- AgAu2Sc2 (P4/mbm): r²SCAN average partial charge on scandium by Bader partitioning 1.67 e, average partial charge on silver by Bader partitioning -0.36 e, average partial charge on gold by Bader partitioning -1.49 e
- AlMg4Pt15 (P4/mmm): r²SCAN average partial charge on magnesium by Bader partitioning 1.66 e, average partial charge on platinum by Bader partitioning -0.59 e, average partial charge on aluminum by Bader partitioning 2.18 e
- BiK2Rb4Sb (P-6m2): r²SCAN+rVV10 average partial charge on rubidium by Bader partitioning 0.67 e, average partial charge on potassium by Bader partitioning 0.69 e, average partial charge on bismuth by Bader partitioning -2.01 e, average partial charge on antimony by Bader partitioning -2.05 e
- MnRu4Sc3 (P4/mmm): r²SCAN average partial charge on scandium by Bader partitioning 1.48 e, average partial charge on manganese by Bader partitioning 0.65 e, average partial charge on ruthenium by Bader partitioning -1.27 e
- Fe2VY (P4/mmm): r²SCAN average partial charge on yttrium by Bader partitioning 1.25 e, average partial charge on vanadium by Bader partitioning 0.75 e, average partial charge on iron by Bader partitioning -1.00 e
- Pd5Si3Sr (Cmcm): r²SCAN average partial charge on strontium by Bader partitioning 1.46 e, average partial charge on palladium by Bader partitioning -0.62 e, average partial charge on silicon by Bader partitioning 0.54 e
- RhRuS4 (P21/c): r²SCAN average partial charge on rhodium by Bader partitioning 0.51 e, average partial charge on ruthenium by Bader partitioning 0.68 e, average partial charge on sulfur by Bader partitioning -0.30 e
- As4BeSn2Zn (I-42m): r²SCAN average partial charge on beryllium by Bader partitioning 1.57 e, average partial charge on zinc by Bader partitioning 0.58 e, average partial charge on tin by Bader partitioning 0.82 e, average partial charge on arsenic by Bader partitioning -0.95 e
- Sc2GaSi (Amm2): r²SCAN average partial charge on scandium by Bader partitioning 1.49 e, average partial charge on gallium by Bader partitioning -1.34 e, average partial charge on silicon by Bader partitioning -1.65 e
- Co2FeSe4 (C2/m): r²SCAN average partial charge on cobalt by Bader partitioning 0.57 e, average partial charge on iron by Bader partitioning 0.96 e, average partial charge on selenium by Bader partitioning -0.52 e
- Ag4BaBr6 (I-42m): r²SCAN+rVV10 average partial charge on silver by Bader partitioning 0.47 e, average partial charge on barium by Bader partitioning 1.59 e, average partial charge on bromine by Bader partitioning -0.58 e
- Mg3SnTe4 (P2/c): r²SCAN+rVV10 average partial charge on magnesium by Bader partitioning 1.63 e, average partial charge on tin by Bader partitioning 0.78 e, average partial charge on tellurium by Bader partitioning -1.42 e
- Y2FePtC (P4/mmm): r²SCAN average partial charge on yttrium by Bader partitioning 1.78 e, average partial charge on iron by Bader partitioning 0.17 e, average partial charge on platinum by Bader partitioning -1.88 e, average partial charge on carbon by Bader partitioning -1.84 e
- As3KMg3O12Pd (C2/c): r²SCAN average partial charge on potassium by Bader partitioning 0.85 e, average partial charge on magnesium by Bader partitioning 1.78 e, average partial charge on palladium by Bader partitioning 0.94 e, average partial charge on arsenic by Bader partitioning 2.84 e, average partial charge on oxygen by Bader partitioning -1.31 e
- CLaY (Pmmn): r²SCAN+rVV10 average partial charge on lanthanum by Bader partitioning 0.74 e, average partial charge on yttrium by Bader partitioning 1.48 e, average partial charge on carbon by Bader partitioning -2.22 e
- LiCuRhF6 (C2/c): r²SCAN+U average partial charge on lithium by Bader partitioning 0.92 e, average partial charge on copper by Bader partitioning 1.48 e, average partial charge on rhodium by Bader partitioning 1.68 e, average partial charge on fluorine by Bader partitioning -0.68 e
- Na2Tl7 (P-31m): r²SCAN average partial charge on sodium by Bader partitioning 0.77 e, average partial charge on thallium by Bader partitioning -0.22 e
- ScZnInSn (Pmmm): r²SCAN average partial charge on scandium by Bader partitioning 1.40 e, average partial charge on zinc by Bader partitioning -0.29 e, average partial charge on indium by Bader partitioning -0.36 e, average partial charge on tin by Bader partitioning -0.75 e
- kieserite-type CoSO4·H2O: r²SCAN+U average partial charge on cobalt by Bader partitioning 1.51 e, average partial charge on hydrogen by Bader partitioning 0.65 e, average partial charge on sulfur by Bader partitioning 4.10 e, average partial charge on oxygen by Bader partitioning -1.38 e
- VCr2Mn (F-43m): r²SCAN average partial charge on vanadium by Bader partitioning 0.55 e, average partial charge on chromium by Bader partitioning -0.03 e, average partial charge on manganese by Bader partitioning -0.49 e
- Cu4Ga3SnSr2 (P-4m2): r²SCAN average partial charge on strontium by Bader partitioning 1.38 e, average partial charge on copper by Bader partitioning -0.47 e, average partial charge on gallium by Bader partitioning -0.22 e, average partial charge on tin by Bader partitioning -0.20 e
- NiO10Te2V2 (P-1): r²SCAN+U average partial charge on nickel by Bader partitioning 1.44 e, average partial charge on vanadium by Bader partitioning 2.35 e, average partial charge on tellurium by Bader partitioning 2.47 e, average partial charge on oxygen by Bader partitioning -1.11 e
- C13H8Cl2O (C2/c): r²SCAN+rVV10 average partial charge on carbon by Bader partitioning 0.07 e, average partial charge on hydrogen by Bader partitioning 0.09 e, average partial charge on oxygen by Bader partitioning -1.18 e, average partial charge on chlorine by Bader partitioning -0.24 e
- Ga2MnTi2 (P4/mbm): r²SCAN average partial charge on titanium by Bader partitioning 1.21 e, average partial charge on manganese by Bader partitioning 0.04 e, average partial charge on gallium by Bader partitioning -1.23 e
- Ir6ScTi5 (Immm): r²SCAN average partial charge on scandium by Bader partitioning 1.57 e, average partial charge on titanium by Bader partitioning 1.55 e, average partial charge on iridium by Bader partitioning -1.55 e
- Co2GeNi8 (C2/m): r²SCAN average partial charge on cobalt by Bader partitioning 0.19 e, average partial charge on nickel by Bader partitioning -0.07 e, average partial charge on germanium by Bader partitioning 0.15 e
- Co8CrZr3 (R3m): r²SCAN average partial charge on zirconium by Bader partitioning 1.45 e, average partial charge on chromium by Bader partitioning 0.47 e, average partial charge on cobalt by Bader partitioning -0.60 e
- Al5AuCaPt (Imm2): r²SCAN average partial charge on calcium by Bader partitioning 1.43 e, average partial charge on platinum by Bader partitioning -4.31 e, average partial charge on gold by Bader partitioning -3.59 e, average partial charge on aluminum by Bader partitioning 1.29 e
- Ba2Mg2P3 (C2/m): r²SCAN+rVV10 average partial charge on barium by Bader partitioning 1.32 e, average partial charge on magnesium by Bader partitioning 1.59 e, average partial charge on phosphorus by Bader partitioning -1.94 e
- Ge4MgO12V2 (P1): r²SCAN+U average partial charge on magnesium by Bader partitioning 1.77 e, average partial charge on germanium by Bader partitioning 2.50 e, average partial charge on vanadium by Bader partitioning 2.00 e, average partial charge on oxygen by Bader partitioning -1.31 e
- Ga5Sc4Zn2 (P2/m): r²SCAN average partial charge on scandium by Bader partitioning 1.43 e, average partial charge on zinc by Bader partitioning -0.81 e, average partial charge on gallium by Bader partitioning -0.82 e
- Y8CuZn2 (C2/m): r²SCAN average partial charge on yttrium by Bader partitioning 0.98 e, average partial charge on copper by Bader partitioning -2.73 e, average partial charge on zinc by Bader partitioning -2.56 e